Calculated properties

a test of r2SCAN's magnetic order (no splitting calculated) predicts that cubic V4SiTe4Se4 (space group No. 216) (remark: not an altermagnet) has a mean altermagnetic splitting in HSE06 of 0.000 eV. a test of r2SCAN's magnetic order (no splitting calculated) predicts that rhombohedral Ir2Ba3O9 (space group No. 167) (remark: not an altermagnet) has a mean altermagnetic splitting in HSE06 of 0.000 eV. HSE06 predicts that BaCrRuH6 (space group Cc) has a mean altermagnetic splitting in HSE06 of 0.129 eV.